Simulation summary

According to MACE-MPA-0 (machine-learned potential), LaSi2NbO8 (I-4m2) has a cell volume V (Z = 2) of 294.0 Å³.
At the r²SCAN level, Au2InGa3 (P-4m2) shows a unit cell volume of 121.3 Å³, a number of formula units Z of 1 and a volume per atom of 20.21 Å³.
At the PBEsol+U level, EuNiGe3 (I4mm) shows a unit cell volume (Z = 2) of 183.0 Å³.
At the HSE06+D3 level, eulytite (bismuth orthosilicate) shows a unit-cell volume of 1062 Å³, a number of formula units Z of 4 and a volume per atom of 13.97 Å³.
According to r²SCAN, Nb3RuIr2 (Cmmm) has a unit cell volume of 190.1 Å³ and a number of formula units Z of 2.
According to r²SCAN, ZrS (P-62m) has a unit-cell volume (Z = 3) of 119.0 Å³ and a volume per atom of 19.83 Å³.
At the MACE-MPA-0 (machine-learned potential) level, diamond-cubic Ge (Fd-3m) shows a unit cell volume (8 atoms) of 187.1 Å³.
According to PET-OMAD-S (machine-learned potential), Ga3Al2P3Sb2 (R3m) has a unit-cell volume (hexagonal axes, 30 atoms) of 701.4 Å³ and a volume per atom of 23.38 Å³.
According to SCAN, Al2NP (P3m1) has a cell volume (Z = 1) of 59.52 Å³.
According to Stillinger-Weber (force field), Hg4SeTe3 (Amm2) has a unit cell volume of 516.0 Å³, a number of formula units Z of 2 and a volume per atom of 32.25 Å³.
According to GGA-PBE, rhombohedral cesium germanium tribromide (R3m) has a unit cell volume (hexagonal axes) of 573.6 Å³ and a number of atoms in the cell of 15.
According to r2SCAN+rVV10, Cs4BiSbCl12 (P4/mmm) has a conventional cell volume of 558.5 Å³ and a number of atoms in the cell of 18.
According to r²SCAN, K2Ag6S7 (P3) has a cell volume V (15 atoms) of 405.9 Å³.
According to r²SCAN, copper germanium sulfide (Imm2) has a conventional cell volume of 219.6 Å³ and a number of formula units Z of 2.
According to r2SCAN+rVV10, PbAlSiH (P3m1) has a unit cell volume (Z = 1) of 74.21 Å³ and a volume per atom of 18.55 Å³.
According to r2SCAN+SOC, ScHfGe4 (Pm) has a unit cell volume (Z = 1) of 108.2 Å³ and a volume per atom of 18.04 Å³.
According to HSE, antiperovskite Ni3CuN has a volume of the conventional unit cell of 50.84 Å³ and a number of formula units Z of 1.
At the r²SCAN level, KLi2Sc3S6 (C2/m) shows a cell volume of 487.2 Å³ and a number of atoms in the cell of 24.
At the GGA-PBEsol level, CrB-type scandium monosilicide shows a unit cell volume (Z = 4) of 141.1 Å³.
At the PET-OMat-S (machine-learned potential) level, FeB-type TiSi (Pnma) shows a unit-cell volume of 119.6 Å³ and a number of atoms in the cell of 8.
At the r²SCAN level, Fe3Rh2Al (Cmmm) shows a cell volume V (Z = 2) of 154.7 Å³.
According to r²SCAN, PbSrTi2O6 (Amm2) has a volume of the conventional unit cell of 245.3 Å³ and a number of atoms in the cell of 20.
At the HSE level, Au4Al5 (P-1) shows a unit cell volume (Z = 1) of 148.2 Å³.
At the r²SCAN level, AlB2-type ScZn2 shows a unit-cell volume (3 atoms) of 51.30 Å³ and a volume per atom of 17.10 Å³.
According to r2SCAN+U, Cu2Fe3PdO8 (R-3m) has a volume of the unit cell (hexagonal axes, 42 atoms) of 458.6 Å³ and a volume per atom of 10.92 Å³.
According to GGA-PBE, spinel ZnIn2O4 (Fd-3m) has a volume of the unit cell of 742.3 Å³ and a number of atoms in the cell of 56.
According to r²SCAN, Rh4Zn2Ga3 (I4/mmm) has a unit cell volume of 242.6 Å³ and a number of atoms in the cell of 18.
According to r2SCAN+rVV10, AgRh2Te4 (Fd-3m) has a unit-cell volume of 1414 Å³ and a number of atoms in the cell of 56.
At the PET-OMat-S (machine-learned potential) level, FePtNi2 (Cmmm) shows a unit cell volume (8 atoms) of 99.66 Å³.
According to r2SCAN+U, orthorhombic lanthanum vanadite has a unit cell volume (20 atoms) of 243.2 Å³ and a volume per atom of 12.16 Å³.
At the r²SCAN level, GdMg4Pt (P-62m) shows a conventional cell volume (18 atoms) of 399.4 Å³.
According to HSE, Rb2ZnSnTe4 (I-42m) has a volume of the conventional unit cell of 581.6 Å³, a number of formula units Z of 2 and a volume per atom of 36.35 Å³.